r2SCAN+rVV10 gives a-Se0.76Si0.24 (remark: a learned potential made the glass; this method failed its lab check; its conductivities tend to be low) a vibrational thermal conductivity at 100 K in the Allen–Feldman model of 0.116 W/mK, a vibrational thermal conductivity at 150 K in the Allen–Feldman model of 0.126 W/mK, a vibrational thermal conductivity at 200 K in the Allen–Feldman model of 0.132 W/mK, a vibrational thermal conductivity at 250 K in the Allen–Feldman model of 0.136 W/mK, a vibrational thermal conductivity at 400 K in the Allen–Feldman model of 0.141 W/mK and a vibrational thermal conductivity at 500 K in the Allen–Feldman model of 0.143 W/mK.
HSE06 + spin-orbit coupling gives holes in α-ZnAl2S4 a 600 K Seebeck coefficient when doped to 1e+18 carriers per cubic centimeter of 752 μV/K, a 600 K Seebeck coefficient when doped to 1e+19 carriers per cubic centimeter of 553 μV/K, a 600 K Seebeck coefficient when doped to 1e+20 carriers per cubic centimeter of 355 μV/K and a 600 K Seebeck coefficient when doped to 1e+21 carriers per cubic centimeter of 158 μV/K.
r2SCAN+rVV10 predicts that trigonal KPbAlCl6 (space group P312) has a density of states effective mass for electrons of 1.5 m_e, a conduction-band effective DOS at 300 K of 4.4e+19 cm^-3, an energy separation to the next conduction band of 1.08 eV, a m_h of 7.4 m_e, a density of states effective mass of holes of 11 m_e and an effective valence band density of states (300 K) of 9.3e+20 cm^-3.
r2SCAN+rVV10 predicts that tetragonal Y2BiO2(103)/tetragonal CuAl2(101) has an ideal work of separation (W_sep) of 1.41 J m⁻², a minimum atom–atom distance between film and substrate of 1.78 Å and a contact potential across the interface of -0.773 eV.
r2SCAN predicts that tetragonal Zr2CdIn (space group P4/mmm) has a magnetization M of 0.0 μB per atom.
PET-OMAD-S (machine-learned potential) predicts that BeCd2S2Se (space group I-4m2) (remark: without LO-TO splitting) has a top zone-centre optical mode of 504 cm⁻¹.
r2SCAN gives cubic AgRh5Se8 (space group F-43m) a magnetization M of 0.0 μB per atom.
r2SCAN+rVV10+SOC gives the (001) face of orthorhombic NbCoGe (space group Pnma) (film thickness 14.2 Å) a surface energy γ of 3.2 J m⁻².
PBEsol+DMFT gives Ni7Ge (space group P-6m2) (+2.4% biaxial strain in the (0001) plane) a computed E_g of 0.0 eV.
r2SCAN predicts that Y10RuCd3 (space group P63/mmc) has an average volume of ruthenium atoms by Bader partitioning of 38.2 Å³ and an average volume of cadmium atoms by Bader partitioning of 38.6 Å³.
HSE06 gives the (110) surface of Ag2Ga2TeSe3 (space group C2) (ending in Se over Ga, from the bulk band edges) an E_vac − E_VBM of 6.0 eV.
BLYP gives tetragonal Sr2NiO2F2 (space group I4/mmm) a magnetization M of 0.1 μB per atom.
HSE06 gives KLiS5 (space group P-1) a computed E_g of 0.5 eV.
PBEsol gives orthorhombic Sc3Bi2Se (space group Immm) (constrained to the Sc3Sb2Se lattice) a lowest q = 0 optical phonon frequency ν_opt (minus sign if imaginary) of 40.53 cm⁻¹.
r2SCAN gives tetragonal Co4Al3Si (space group P4/mmm) an average volume of cobalt atoms by Bader partitioning of 15.9 Å³, an average volume of aluminum atoms by Bader partitioning of 4.9 Å³ and an average volume of silicon atoms by Bader partitioning of 10.5 Å³.
r2SCAN+rVV10 gives Cs2TiSe4 (space group C2/m) a hole effective mass along b of 1.0 m_e, a valence-band hole effective mass at an angle of 8° to the reciprocal axis c* of 4.0 m_e and an effective mass of holes at 8° to the a-axis of 42 m_e.
r2SCAN gives TaWMo2 (space group Imm2) an average volume of tantalum atoms by Bader partitioning of 14.7 Å³, an average volume of tungsten atoms by Bader partitioning of 17.8 Å³ and an average volume of molybdenum atoms by Bader partitioning of 16.1 Å³.
r2SCAN+rVV10 gives a neutral missing C atom in monoclinic C8H8CdN6S2 (space group P21/c) (4e (0.44, 0.03, 0.09), C-rich environment) a defect formation energy of 1.2 eV.
HSE06 predicts that triclinic AgZnF5 (space group P-1) has a clamped-ion dielectric permittivity ε(∞) of 3.41, an index of refraction (n) of 1.85, a linear birefringence of 0.491, an electronic zero-frequency reflectivity R(0) of 0.088 and an electronic part of the polarisability (α_el) of 10.1 Å³ per formula unit.
r2SCAN+rVV10 with HSE06 band edges predicts that a film of zircon-type TbVO4(100) on cubic GeTe(111) (remark: 4f levels left out) has a band offset VBM(TbVO4) − VBM(GeTe) of -4.28 eV and a band offset CBM(TbVO4) − CBM(GeTe) of -0.106 eV.
r2SCAN gives CaAgWReO8 (space group P2/c) a formation energy from the elements of -2.1 eV per atom.
r2SCAN predicts that CoSn2 (space group Fm-3m) (-0.5% biaxial strain in the (001) plane) has a lowest q = 0 optical phonon frequency ν_opt (minus sign if imaginary) of 145.6 cm⁻¹.
BLYP predicts that monoclinic Pb5S2I6 (space group C2/m) (remark: it relaxed far from the starting structure) has a formation energy from the elements of -0.7 eV per atom.
MACE-MPA-0 (machine-learned potential) gives cubic MnRhPtAl (space group F-43m) a lowest q = 0 optical phonon frequency ν_opt (minus sign if imaginary) of 138.8 cm⁻¹.
HSE06 predicts that orthorhombic BaSrGe (space group Pnma) has a computed E_g of 0.3 eV.
HSE06 gives triclinic C12H8F2N2O2 (space group P-1) a computed E_g of 3.0 eV.
r2SCAN predicts that rhombohedral Hf2VMo2 (space group R-3m) has a lowest q = 0 optical phonon frequency ν_opt (minus sign if imaginary) of 119.8 cm⁻¹.
r2SCAN predicts that tetragonal LaScIn (space group P4/nmm) has an average partial charge on lanthanum by Bader partitioning of 1.16 e, an average partial charge on scandium by Bader partitioning of 1.21 e and an average partial charge on indium by Bader partitioning of -2.37 e.
r2SCAN gives La2Ge2Se (space group R-3m) (+1.5% shear strain between [0001] and [11-20]) (remark: without LO-TO splitting) a top zone-centre optical mode of 170 cm⁻¹.
r2SCAN predicts that orthorhombic YCoGa4 (space group Pmma) has an orbital-resolved DOS at E_F for Y 4d (eV⁻¹ per Y atom) of 0.45, an orbital-resolved DOS at E_F for Co 3d (eV⁻¹ per Co atom) of 0.50, an orbital-resolved DOS at E_F for Ga 4s (eV⁻¹ per Ga atom) of 0.026 and an orbital-resolved DOS at E_F for Ga 4p (eV⁻¹ per Ga atom) of 0.11.
r2SCAN+U gives ZnNi3O7 (space group R-3) a static dielectric constant κ of 12.
r2SCAN gives La4ScMg3 (space group P4/mmm) an unscreened Drude ħω_p of 2.73 eV, a minimum principal-axis bare plasma energy ħω_p,min of 1.83 eV, a lowest plasmon excitation energy of 10.51 eV, a negative of the ratio of the real to the imaginary part of the permittivity at 633 nm of 0.29, an opaque-surface solar absorptance α_sol of 39 % and a T_lum (film thickness 10 nm) of 27 %.